| crystal | symmetry | method | result |
|---|---|---|---|
| Rh2TaMg | P4/mmm | HISS+SOC | cell volume V (Z = 1) 63.31 Å³; volume per atom 15.83 Å³ |
| CsRbLi2Cd2Te4 | C222 | hybrid DFT (HSE06) | cell volume V (20 atoms) 675.5 Å³; volume per atom 33.77 Å³ |
| Cd2Mg2S3Se | R3m | r²SCAN+rVV10 | cell volume V (hexagonal axes) 589.4 Å³; number of atoms in the cell 24 |
| HgNa2F4 | Cmmm | DFT (r2SCAN) | cell volume V 215.6 Å³; number of formula units Z 2 |
| SrCO3 | Pnma | SevenNet-l3i5 (machine-learned potential) | cell volume V (20 atoms) 298.7 Å³ |
| Li3NiIr5Zn | Cm | DFT-PBEsol | cell volume V 261.0 Å³; number of formula units Z 2 |
| Y2ScAlN4 | Cm | PET-OMAD-S+D3(BJ) (machine-learned potential) | cell volume V (16 atoms) 191.3 Å³ |
| full-Heusler FeCo2Ge | - | DFT-PBE | cell volume V 189.0 Å³; number of formula units Z 4 |
| Ga4InAgTe3SSe4 | Cm | DFT-PBEsol | cell volume V 747.2 Å³; number of formula units Z 2 |
| Zr5HfC3N3 | Cm | DFT-PBEsol | cell volume V (24 atoms) 293.0 Å³ |
| TiNbRuAl | F-43m | DFT-PBEsol | cell volume V (16 atoms) 247.2 Å³; volume per atom 15.45 Å³ |
| Cd3SeSTe | C2221 | revPBE0 | cell volume V (Z = 4) 727.1 Å³; volume per atom 30.30 Å³ |
| K3BN2 | R-3c | DFT (r2SCAN) | cell volume V (hexagonal axes) 687.2 Å³; number of atoms in the cell 36 |
| ZnHgCdTe3 | P3m1 | DFT (LDA) | cell volume V (Z = 1) 187.2 Å³ |
| GaMgAs | C2 | DFT (r2SCAN) | cell volume V 268.9 Å³; number of formula units Z 4; volume per atom 22.41 Å³ |
| IrNi6Ag | Fmmm | MACE-MPA-0 (machine-learned potential) | cell volume V (Z = 4) 392.4 Å³; volume per atom 12.26 Å³ |
| MoTl2Se4 | Pma2 | DFT (r2SCAN) | cell volume V 725.2 Å³; number of atoms in the cell 28; volume per atom 25.90 Å³ |
| γ-CuI | - | HSE06+D3 | cell volume V 212.2 Å³; number of formula units Z 4 |
| In2NiCa | Cmcm | DFT (r2SCAN) | cell volume V (16 atoms) 341.1 Å³ |
| Zr3Sc2N4 | P-3m1 | DFT (r2SCAN) | cell volume V 118.2 Å³; number of atoms in the cell 9 |
| PdH | R3m | DFT (r2SCAN) | cell volume V (hexagonal axes, Z = 3) 52.38 Å³ |
| alpha-quartz GeO2 | P3121 | rigid-ion Morse (force field) | cell volume V (9 atoms) 149.6 Å³ |
| C7H3F2N | P21/m | PET-MAD-S 1.6+D3(BJ) (machine-learned potential) | cell volume V (Z = 2) 299.0 Å³ |
| ZnTe | P3m1 | r²SCAN+SOC | cell volume V 571.9 Å³; number of atoms in the cell 20 |
| Mg4La2PtLi | Amm2 | DFT (r2SCAN) | cell volume V (Z = 2) 394.2 Å³; volume per atom 24.64 Å³ |
| AgInSnSe4 | I-4 | DFT (r2SCAN) | cell volume V (14 atoms) 401.6 Å³ |
| Al3Ga5Sb8 | R3m | hybrid DFT (HSE06) | cell volume V (hexagonal axes) 1396 Å³; number of formula units Z 3 |
| MgHg4Se4Te | I-4m2 | DFT (r2SCAN) | cell volume V 599.6 Å³; number of atoms in the cell 20; volume per atom 29.98 Å³ |
| RuTiPb2O6 | Fm-3m | DFT-PBE | cell volume V (Z = 4) 501.6 Å³ |
| CoV | Cmmm | DFT-PBEsol | cell volume V (8 atoms) 90.47 Å³ |
| GaIn3P3As | Amm2 | DFT-PBEsol | cell volume V (16 atoms) 394.3 Å³ |
| Pb2GeSn | P-6m2 | DFT-PBEsol | cell volume V 264.8 Å³; number of formula units Z 2; volume per atom 33.10 Å³ |